DFT results

We ran r2SCAN + SOC on holes in the valence band of NaCl-type potassium iodide and found that its S (900 K, doping 1e+18 cm⁻³) is 767 uV/K, its S (900 K, doping 1e+19 cm⁻³) is 569 uV/K, its S (900 K, doping 1e+20 cm⁻³) is 372 uV/K and its S (900 K, doping 1e+21 cm⁻³) is 187 uV/K.
When holes in the valence band of HfRuIrAl (F-43m) is calculated with r2SCAN + SOC (remark: The undoped crystal's own electrons and holes change the coefficient by 10 μV/K or more up to 10¹⁹ per cm³ at 300 K, up to 10¹⁹ at 600 K and up to 10²⁰ at 900 K, and the second set's often at heavier doping and lower temperature too. Those values, of which some even have their sign reversed, hang on the gap, and on giving electrons and holes the same relaxation time. HSE06 gives these bands a gap of 0.49 eV), the S (900 K, doping 1e+18 cm⁻³) is -18 uV/K, the S (900 K, doping 1e+19 cm⁻³) is -4 uV/K and the S (900 K, doping 1e+20 cm⁻³) is 90 uV/K.